DFT results

[r²SCAN] ZnB2S4O16 [P21/c]: magnitude of the B quadrupole coupling constant = 0.470 MHz, highest ν_NQR(B) = 0.248 MHz
[r²SCAN] MgY3La [C2/m]: magnitude of the Mg quadrupole coupling constant = 0.828 MHz, highest ν_NQR(Mg) = 0.230 MHz
[r²SCAN+U] CoBaCsF6 [Imma]: magnitude of the Ba quadrupole coupling constant = 57.1 MHz, highest ν_NQR(Ba) = 31.4 MHz, cobalt electric field gradient (V_zz) = 19.3 ×10²¹ V/m², quadrupole asymmetry parameter for cobalt = 0.72, magnitude of the Co quadrupole coupling constant = 196 MHz, highest ν_NQR(Co) = 39.8 MHz
[r²SCAN] VNb4Ge3 [I4/mcm]: magnitude of the V quadrupole coupling constant = 5.06 MHz, highest ν_NQR(V) = 1.08 MHz
[r²SCAN] InNi2La2 [P4/mbm]: magnitude of the Ni quadrupole coupling constant = 23.8 MHz, highest ν_NQR(Ni) = 11.9 MHz, indium electric field gradient (V_zz) = 5.77 ×10²¹ V/m², quadrupole asymmetry parameter for indium = 0.01, magnitude of the In quadrupole coupling constant = 108 MHz, highest ν_NQR(In) = 18.0 MHz
[r²SCAN] Al3PdLa [Pnma]: magnitude of the Pd quadrupole coupling constant = 25.6 MHz, highest ν_NQR(Pd) = 7.53 MHz
[r²SCAN] NaLi2SbCl6 [R3]: magnitude of the Sb quadrupole coupling constant = 58.0 MHz, highest ν_NQR(Sb) = 17.4 MHz
[r²SCAN+U] NaCoScCl6 [P-31c]: magnitude of the Co quadrupole coupling constant = 83.2 MHz, highest ν_NQR(Co) = 17.8 MHz, scandium electric field gradient (V_zz) = 0.48 ×10²¹ V/m², quadrupole asymmetry parameter for scandium = 0.00, magnitude of the Sc quadrupole coupling constant = 2.56 MHz, highest ν_NQR(Sc) = 0.548 MHz
[r²SCAN+rVV10] C10H8CaO11Zn [P2/c]: magnitude of the Zn quadrupole coupling constant = 3.27 MHz, highest ν_NQR(Zn) = 0.930 MHz